Ba2SrGa2Al3 [P6_3/mmc] | DFT-r2SCAN | Bader partial charge averaged over Ba sites: 1.02 e | Bader partial charge averaged over Sr sites: 1.31 e | Bader partial charge averaged over Ga sites: -1.60 e | Bader partial charge averaged over Al sites: -0.05 e
V3Ni4Si4 [Immm] | DFT-r2SCAN | Bader partial charge averaged over V sites: 1.12 e | Bader partial charge averaged over Ni sites: -0.67 e | Bader partial charge averaged over Si sites: -0.17 e
Ca2Ru3CuGe4 [P-4m2] | DFT-r2SCAN | Bader partial charge averaged over Ca sites: 1.43 e | Bader partial charge averaged over Ru sites: -0.55 e | Bader partial charge averaged over Cu sites: -0.08 e | Bader partial charge averaged over Ge sites: -0.28 e
Mn2InCr3Se8 [R-3m] | DFT-r2SCAN | Bader partial charge averaged over Mn sites: 1.15 e | Bader partial charge averaged over In sites: 1.26 e | Bader partial charge averaged over Cr sites: 1.29 e | Bader partial charge averaged over Se sites: -0.93 e
NbMo4Ir5 [P4/mmm] | DFT-r2SCAN | Bader partial charge averaged over Nb sites: 1.14 e | Bader partial charge averaged over Mo sites: 0.87 e | Bader partial charge averaged over Ir sites: -0.93 e
KCN [R3m] | DFT-r2SCAN | Bader partial charge averaged over K sites: 0.87 e | Bader partial charge averaged over C sites: 0.70 e | Bader partial charge averaged over N sites: -1.57 e
C11H10N2O6 [P-1] | r2SCAN+rVV10 | Bader partial charge averaged over C sites: 0.51 e | Bader partial charge averaged over H sites: 0.10 e | Bader partial charge averaged over O sites: -0.95 e | Bader partial charge averaged over N sites: -0.46 e
Rb2K4AuO [P1] | DFT-r2SCAN | Bader partial charge averaged over Rb sites: 0.56 e | Bader partial charge averaged over K sites: 0.42 e | Bader partial charge averaged over Au sites: -1.26 e | Bader partial charge averaged over O sites: -1.53 e
Zr4ON3F5 [P21/c] | DFT-r2SCAN | Bader partial charge averaged over Zr sites: 2.58 e | Bader partial charge averaged over O sites: -1.35 e | Bader partial charge averaged over N sites: -1.65 e | Bader partial charge averaged over F sites: -0.80 e
C11H14OS [P-1] | r2SCAN+rVV10 | Bader partial charge averaged over C sites: 0.04 e | Bader partial charge averaged over H sites: 0.05 e | Bader partial charge averaged over O sites: -1.21 e | Bader partial charge averaged over S sites: 0.06 e
BaSn(OH)6 [P21/c] | DFT-r2SCAN | Bader partial charge averaged over Ba sites: 1.68 e | Bader partial charge averaged over Sn sites: 2.59 e | Bader partial charge averaged over O sites: -1.30 e | Bader partial charge averaged over H sites: 0.59 e
Zr4Mn3Ir [P2/m] | DFT-r2SCAN | Bader partial charge averaged over Zr sites: 1.07 e | Bader partial charge averaged over Mn sites: -0.73 e | Bader partial charge averaged over Ir sites: -2.09 e
Ba3In2F12 [P4/mbm] | DFT-r2SCAN | Bader partial charge averaged over Ba sites: 1.75 e | Bader partial charge averaged over In sites: 2.19 e | Bader partial charge averaged over F sites: -0.80 e
Ca2Pt2GaGe3 [Cm] | DFT-r2SCAN | Bader partial charge averaged over Ca sites: 1.39 e | Bader partial charge averaged over Pt sites: -1.31 e | Bader partial charge averaged over Ga sites: 0.18 e | Bader partial charge averaged over Ge sites: -0.11 e
YNi4Sn12 [Im-3] | DFT-r2SCAN | Bader partial charge averaged over Y sites: 1.60 e | Bader partial charge averaged over Ni sites: -0.60 e | Bader partial charge averaged over Sn sites: 0.07 e
Ba6RhAs2Cl3 [C2/m] | r2SCAN+rVV10 | Bader partial charge averaged over Ba sites: 1.31 e | Bader partial charge averaged over Rh sites: -1.58 e | Bader partial charge averaged over As sites: -1.83 e | Bader partial charge averaged over Cl sites: -0.88 e
BaPb2(BO3)2 [P-3] | r2SCAN+rVV10 | Bader partial charge averaged over Ba sites: 1.68 e | Bader partial charge averaged over Pb sites: 1.29 e | Bader partial charge averaged over B sites: 2.40 e | Bader partial charge averaged over O sites: -1.51 e
Ba2IrPd3Sb4 [P-4m2] | DFT-r2SCAN | Bader partial charge averaged over Ba sites: 1.30 e | Bader partial charge averaged over Ir sites: -0.92 e | Bader partial charge averaged over Pd sites: -0.60 e | Bader partial charge averaged over Sb sites: 0.03 e
MgPd7Au4 [P-1] | DFT-r2SCAN | Bader partial charge averaged over Mg sites: 1.62 e | Bader partial charge averaged over Pd sites: -0.13 e | Bader partial charge averaged over Au sites: -0.17 e
C12H8Br2N4Ni [Pnnm] | r2SCAN+rVV10 | Bader partial charge averaged over Ni sites: 1.07 e | Bader partial charge averaged over C sites: 0.36 e | Bader partial charge averaged over N sites: -1.28 e | Bader partial charge averaged over H sites: 0.11 e | Bader partial charge averaged over Br sites: -0.58 e
TbZrSb [I4/mmm] | r2SCAN+rVV10 | Bader partial charge averaged over Tb sites: 1.34 e | Bader partial charge averaged over Zr sites: 0.58 e | Bader partial charge averaged over Sb sites: -1.92 e
Pd2Bi2Te [Cmc2_1] | DFT-r2SCAN | Bader partial charge averaged over Pd sites: -0.37 e | Bader partial charge averaged over Bi sites: 0.43 e | Bader partial charge averaged over Te sites: -0.13 e
UTiCl6 [C2/m] | r2SCAN+U+rVV10 | Bader partial charge averaged over U sites: 2.33 e | Bader partial charge averaged over Ti sites: 1.70 e | Bader partial charge averaged over Cl sites: -0.67 e
CaAu10Zn2 [Fmmm] | DFT-r2SCAN | Bader partial charge averaged over Ca sites: 1.52 e | Bader partial charge averaged over Au sites: -0.27 e | Bader partial charge averaged over Zn sites: 0.60 e
CaZn12 [I4/mmm] | DFT-r2SCAN | Bader partial charge averaged over Ca sites: 1.34 e | Bader partial charge averaged over Zn sites: -0.11 e
NiP5O14 [P2_1/c] | r2SCAN+U | Bader partial charge averaged over Ni sites: 1.52 e | Bader partial charge averaged over P sites: 3.88 e | Bader partial charge averaged over O sites: -1.49 e
CaThGa3 [Cmcm] | DFT-r2SCAN | Bader partial charge averaged over Ca sites: 1.35 e | Bader partial charge averaged over Th sites: 1.58 e | Bader partial charge averaged over Ga sites: -0.98 e
ScCo3Zn9 [C2/m] | DFT-r2SCAN | Bader partial charge averaged over Sc sites: 1.59 e | Bader partial charge averaged over Co sites: -0.33 e | Bader partial charge averaged over Zn sites: -0.07 e
CaMgAg [P-62m] | DFT-r2SCAN | Bader partial charge averaged over Ca sites: 1.34 e | Bader partial charge averaged over Mg sites: 1.09 e | Bader partial charge averaged over Ag sites: -2.43 e
K2NiCl6 [Fm-3m] | r2SCAN+U+rVV10 | Bader partial charge averaged over K sites: 0.88 e | Bader partial charge averaged over Ni sites: 1.13 e | Bader partial charge averaged over Cl sites: -0.48 e
LaMgNi10 [Pmmm] | DFT-r2SCAN | Bader partial charge averaged over La sites: 1.45 e | Bader partial charge averaged over Mg sites: 1.63 e | Bader partial charge averaged over Ni sites: -0.31 e
WCr4Ir [F-43m] | DFT-r2SCAN | Bader partial charge averaged over W sites: 0.24 e | Bader partial charge averaged over Cr sites: 0.27 e | Bader partial charge averaged over Ir sites: -1.32 e